Computed values

Rb3TaTe4 [I-43m]
functional: r²SCAN+rVV10 shifted to the HSE06 gap
static index of refraction (electronic only): 2.32
optical permittivity ε_opt: 5.39
n at 589 nm: 2.85
E_onset (direct absorption, α = 1/μm): 2.02 eV
calculated absorption onset energy minus bandgap: 0.00 eV
E_onset (direct absorption, α = 10/μm): 2.43 eV

C11H17ClO2 [P-1]
functional: r²SCAN+rVV10 shifted to the HSE06 gap
static index of refraction (electronic only): 1.65
optical permittivity ε_opt: 2.72
n at 589 nm: 1.67
long-wavelength refractive-index anisotropy: 0.121
Δn at 589 nm: 0.135
reciprocal dispersive power: 49

thallium silver fluoride Tl2Ag5F12 [P-1]
functional: r²SCAN shifted to the HSE06 gap
static index of refraction (electronic only): 1.91
optical permittivity ε_opt: 3.63
n at 589 nm: 2.43
long-wavelength refractive-index anisotropy: 0.230
Δn at 589 nm: 1.050
E_onset (direct absorption, α = 1/μm): 2.02 eV

ZnSiN2 (zinc silicon nitride) [I-42d]
functional: r²SCAN shifted to the HSE06 gap
static index of refraction (electronic only): 2.13
optical permittivity ε_opt: 4.52
n at 589 nm: 2.17
long-wavelength refractive-index anisotropy: 0.024
Δn at 589 nm: 0.025
reciprocal dispersive power: 39
observed: ZnSiN2 (Pna21): refractive index = 2.179 (film, at 676.4 nm, in the basal plane, TE min guided mode, assumed to be n_x)